- NiPt2Ag2Fe5 (Pmm2, no. 25): DFT-PBEsol (remark: doubtful: the cell and its end members may not have kept one structure) ΔE_mix vs. Pmmm Fe5Pt4Ni and Pmmm Fe5Ag4Ni -15.28 meV per atom